Simulation summary

PrMgCu₂ (#194)
functional: r²SCAN
remark: 4f moments left out
magnetic moment per atom: 0.00 μB/atom

Ag2PbSnS4 (I222)
functional: r2SCAN+rVV10
magnetic moment per atom: 0.00 μB/atom

HfRe (#221)
functional: r²SCAN
magnetic moment per atom: 0.00 μB/atom

MgMn₃CoNi₃ (#166)
functional: r²SCAN
magnetic moment per atom: 1.75 μB/atom

TbBiTe₃ (#160)
functional: r2SCAN+rVV10
remark: 4f moments left out
magnetic moment per atom: 0.00 μB/atom

NaV₂HTe₂ (#123)
functional: r2SCAN+rVV10
magnetic moment per atom: 0.00 μB/atom

ZrTe3 (P21/m)
functional: vdW-DF3-opt2
magnetic moment per atom: 0.00 μB/atom

ThNI (P4/nmm)
functional: rev-vdW-DF2
magnetic moment per atom: 0.00 μB/atom